First-principles data

Y2MoO5 [Pnma] | r2SCAN+U | unit cell volume (Z = 4) 363.8 Å³